Calculated properties

TiNaRb2F6 in #71; r2SCAN+U; field gradient Vzz (Rb): -0.66 ×10²¹ V/m²; field gradient's asymmetry (Rb): 0.33; quadrupole coupling size (Rb): 2.12 MHz; highest NQR line (Rb): 1.08 MHz; field gradient Vzz (Na): -0.103 ×10²¹ V/m²; field gradient's asymmetry (Na): 0.23
CaPt2AuO6 in Cmmm; DFT-r2SCAN; permittivity at 633 nm (ε1): 8.1; permittivity at 633 nm (ε2): 2.7
K4Y3MnTe8 in R-3m; r2SCAN+rVV10; formation energy: -1.4 eV/atom
Pd2La5O12 in #12; DFT-r2SCAN (remark: may be too low, without LO-TO splitting); highest phonon frequency: 611 cm-1
GaBP2 in #156, (11-20)-plane biaxial strain: +1.6%, cell clamped out of plane; M08-HX; theoretical smallest direct gap: 3.579 eV
CoPdS3 in R3c; PET-OMAD-S (machine-learned potential); bulk modulus: 134 GPa
Al3O3N in #166; DFT-r2SCAN; static dielectric constant: 10
Ga3CoHo8 in #186; DFT-r2SCAN; plasma frequency: 0.21 eV; rms Fermi velocity: 1.73 ×10⁵ m/s
C5H7Br2N5 in #62; HSE06+D3; density: 2.191 g/cm³; mean distance to the nearest neighbour: 1.226 Å; lattice constant a: 13.50 Å; lattice constant b: 6.739 Å; lattice constant c: 9.895 Å; mean distance from the Br site to its first shell of neighbours: 2.197 Å
rhombohedral AlLaO3 in #167, O-vacancy-assisted migration of O-site N, singly positive; DFT-r2SCAN; migration barrier (in all three dimensions): 1.22 eV; top of the highest hop in which the guest moves: 1.22 eV
Sn2Cd2SbAs3 in #5, hole carriers; r2SCAN with spin–orbit coupling (remark: The undoped crystal's own electrons and holes change the coefficient by 10 μV/K or more up to 10¹⁹ per cm³ at 300 K, up to 10¹⁹ at 600 K and up to 10²⁰ at 900 K, and the second set's often at heavier doping and lower temperature too. Those values, of which some even have their sign reversed, hang on the gap, and on giving electrons and holes the same relaxation time. r2SCAN usually makes a gap too narrow. HSE06 gives these bands a gap of 0.11 eV); Seebeck coefficient at 600 K (doping 1e+18 per cm³): -44 μV/K; Seebeck coefficient at 600 K (doping 1e+19 per cm³): 120 μV/K; Seebeck coefficient at 600 K (doping 1e+20 per cm³): 166 μV/K; Seebeck coefficient at 600 K (doping 1e+21 per cm³): 69 μV/K
α-MoO3 in Pnma, Re substituting for Mo, 25% Re; r2SCAN+rVV10 (remark: doubtful); lattice constant a: 13.91 Å; change in volume per atom: -1.684 %
LaTi2Ga2 in I4/mmm, on the lattice of LaSc2Ga2; r2SCAN+rVV10; magnetic moment: 0.5 μB/atom
Zn2Mg2SeTe3 in #115; DFT-HSE06; volume: 30 Å³/atom
Mo4NbTa in #65; DFT-r2SCAN; colour CIELAB (L*): 80; colour CIELAB (a*): 2; colour CIELAB (b*): -3; colour CIELAB (C*): 4
Sc4Sb3As in #65, Sb-121 Mossbauer data; DFT-r2SCAN; mean isomer shift against InSb: 1.25 mm/s
Ga2MnSe4 in #82, [001] axis strained uniaxially by +1%; N12; magnetic moment: 0.7 μB/atom
Li4MnH6 in Im-3m; DFT-r2SCAN; electron density of states mass: 12 m_e; effective density of conduction states at 300 K: 1.1e+21 per cm³; distance to the next conduction band of its spin: 0.60 eV; hole mass: 15 m_e; hole density of states mass: 15 m_e; effective density of valence states at 300 K: 1.4e+21 per cm³
KCsIBr in #160; r2SCAN+rVV10; electron mass (in the ab plane): 0.38 m_e; electron mass (along c): 0.37 m_e
AlMnY in #74; DFT-r2SCAN; nearest neighbours (Mn–Mn): 2.73 Å; nearest neighbours (Mn–Al): 2.77 Å; nearest neighbours (Y–Al): 3.23 Å
CoWTaTi in #216; DFT-HSE06; theoretical band gap: 0.0 eV
Al6YSr in #25; DFT-r2SCAN; resistivity times mean free path along worst axis: 27.1 ×10⁻¹⁶ Ω m²
tetragonal ZnSnAs2(100)/tetragonal InGaP2(001) [zincblende (100)], fit 4; r2SCAN+rVV10; shortest distance across: 2.32 Å
In2Zn2S5 in #160, substitutional Cd impurity at the Zn site (site 1 of 2), on 1 of 8 sublattice sites; HISS; theoretical widest gap near the Fermi level: 1.266 eV; theoretical gap between filled and empty levels: 1.266 eV [experimental value: undoped In2Zn2S5 (IIIa, R3m): band gap = 2.7 eV (300 K, direct, E perpendicular to c, absorption)]
CuTi2O10P2 in #14; DFT-r2SCAN; hole mass (along c): 22 m_e
TiZrS4 in Cm; rVV10; lattice constant a: 6.209 Å; lattice constant b: 3.586 Å; lattice constant c: 11.70 Å; density: 3.409 g/cm³; mean distance to the nearest neighbour: 2.500 Å; mean distance from Zr to its 6 nearest neighbours: 2.564 Å
Cs3Ti2Br9 in Cmc21; r2SCAN+U+rVV10; formation energy: -1.8 eV/atom [experimental value: Cs3Ti2Br9 (P63/mmc): formation enthalpy = -623 kcal/mol]
CaGa4 in C2/m, (010) surface, 6.1 Å film; PET-OMat-S (machine-learned potential) (remark: doubtful); surface energy: 0.7 J/m2
amorphous Hf57Si23W20 oxide; DFT-r2SCAN (remark: a learned potential made the glass); static dielectric constant: 11.7
Bi4O4ICl3 in #99; r2SCAN+rVV10 shifted to the HSE06 gap; theoretical onset above band gap: 0.93 eV; onset of direct absorption at 10 per μm: 4.00 eV; direct absorption at 589 nm: 0.00 per μm; efficiency of an ideal solar cell 0.5 μm thick by direct absorption: 2.1 %
Pt2La2SiAs in #44; DFT-r2SCAN; density: 9.48 g/cm³; energy above competing phases: 56 meV/atom; cohesive energy: 5.84 eV/atom; states at Fermi level: 0.43 per eV per atom
MoW3Te8 in #187; r2SCAN+rVV10; shear modulus: 31.8 GPa; Young's modulus: 75.5 GPa; Poisson ratio: 0.19; density: 8.99 g/cm³; hydrostatic bulk modulus: 33.8 GPa; universal anisotropy index: 2.0